First-principles data

When Zn on Ga's site in HgGa4P4Se [R3m] is calculated with derived from HSE06 and from a hydrogen-like model (on r2SCAN's band mass), the depth of the dopant acceptor level from the nearest band edge is 0.05 eV.